Computed values

BaPt3Ga4 (P4/mmm, tetragonal); DFT-r2SCAN; reflectance at 450 nm 52 %; reflectance at 550 nm 62 %; reflectance at 633 nm 62 %; reflectance at 650 nm 65 %
ScNb4Ru5 (P4/mmm, tetragonal); DFT-r2SCAN; reflectance at 450 nm 62 %; reflectance at 550 nm 56 %; reflectance at 633 nm 52 %; reflectance at 650 nm 51 %